Simulation summary

## Zn4Se3S in P-43m
r²SCAN results
band gap's slope at 300 K (by thermal expansion): -0.09 meV/K
band gap's zero point shift (by thermal expansion): -19 meV
band gap's shift at 300 K (by thermal expansion): -35 meV

## Sr3AlO4F in I4/mcm
r²SCAN results
band gap's slope at 300 K (by vibrations at a fixed lattice): -0.90 meV/K
band gap's zero point shift (by vibrations at a fixed lattice): -534 meV
band gap's shift at 300 K (by vibrations at a fixed lattice): -652 meV

## ZrSiO4 in I41/amd
r²SCAN results
band gap's slope at 300 K (by vibrations at a fixed lattice): -0.54 meV/K
band gap's zero point shift (by vibrations at a fixed lattice): -630 meV
band gap's shift at 300 K (by vibrations at a fixed lattice): -703 meV

## Al6Ge5 in R-3c
r²SCAN results
band gap's slope at 300 K (by thermal expansion): -0.07 meV/K
band gap's zero point shift (by thermal expansion): -9 meV
band gap's shift at 300 K (by thermal expansion): -23 meV